Computed values

Task: estimate the r2SCAN+rVV10 result for Ag$_2$HgCl$_4$ (silver mercury chloride) in Fd$\bar{3}$m.
Answer: heat of formation -0.72 eV atom⁻¹

Task: estimate the r²SCAN result for rhombohedral chromic sulfide (at T = 600 K).
Answer: median mean free path of heat carriers 36 nm, v$_{median}$ of heat-carrying phonons 3.3 km s⁻¹ and median relaxation time τ of the heat carriers 11 ps

Task: estimate the r²SCAN result for ordered TiFeRuGa$_{0.5}$Al$_{0.5}$ in P$\bar{4}$m2.
Answer: magnetic moment 0.00 μ_B/atom

Q: What does r2SCAN+rVV10 give for Nb$_5$WTe$_4$ (niobium tungsten telluride) in Cmmm?
A: The magnetic moment is 0.00 μ_B/atom.

Task: estimate the r2SCAN+U+rVV10 result for FeGeF$_4$ in C2/c.
Answer: magnetic moment 0.00 μ_B/atom

Task: estimate the r²SCAN result for the Al 2p core level of CePt3Al2 in P6/mmm (reference: aluminium, in space group 225).
Answer: Fermi-referenced E$_B$ 72.54 eV, core-level binding energy shift -0.16 eV, initial-state core-level shift -0.44 eV and BE shift due to core-hole screening 0.28 eV

Q: What does r²SCAN give for a (110) slab of Nb$_3$SiN in Cmcm (9.4 Å thick film)?
A: The work function Φ is 3.79 eV.

Q: What does r2SCAN+rVV10 give for Y6FeBi2 in P-62m?
A: The Fe magnetic moment is -2.77 μB.

Q: What does r2SCAN+rVV10 give for Ba$_4$Sb$_2$N in I4/mmm?
A: The cell volume per atom is 36.3 Å^3/atom.

Q: What does r²SCAN give for Zr$_5$C$_4$N in R$\bar{3}$m?
A: The colour parameter L* is 70, the a* value is 0.00, the b* is 4 and the CIELAB chroma C* is 4.

Task: estimate the GGA-PBEsol result for tetraindium triselenide (In$_4$Se$_3$) in Pnnm.
Answer: heat of formation -0.40 eV atom⁻¹

Task: estimate the HISS result for Cd$_2$Ni$_3$Si (cadmium nickel silicide) in R$\bar{3}$m.
Answer: density of states N(E) averaged over approximately E$_F$ ± 0.2 eV 0.216 states/eV per atom

Task: estimate the SevenNet-0 (machine-learned potential) result for CdCu$_7$S$_5$Se$_3$ in P3m1.
Answer: lowest optical-branch frequency at the BZ center (negative for an imaginary mode) 18.79 cm^-1

Task: estimate the r²SCAN result for YZn$_3$ intermetallic in Cmcm.
Answer: colour parameter L* 79, a* value 0.00, b* 1 and CIELAB chroma C* 1

Task: estimate the r2SCAN+rVV10 result for KNdSiS4 in P21 (at 600 K).
Answer: third-order force as a percentage of the second-order force for classical thermal displacements 25, % of heat-carrying phonon scattering from 4ph processes 15 and percentage of lattice thermal conductivity from wave-like tunnelling 29

Q: What does HSE give for tin(II) tungstate (SnWO$_4$) in P2/c?
A: The computed bandgap is 3.10 eV.
When SnWO4 (β (cubic), P213) is measured, the band gap is 2.7 eV (direct, approximate).